Crystal	Space group	Method	Result
InRbP2S6	No. 149	HSE06 hybrid DFT	unit cell volume 285.6 Å³; number of formula units Z 1
Pb2Sn2SSe2Te	No. 25	rev-vdW-DF2	unit cell volume 246.3 Å³; number of atoms in the cell 8
Zr4CN	No. 65	DFT (PBEsol)	unit cell volume 194.1 Å³; number of formula units Z 2
magnesium cadmium mercury selenide (Mg3Cd2HgSe6)	No. 156	r2SCAN meta-GGA	unit cell volume 332.2 Å³; number of formula units Z 1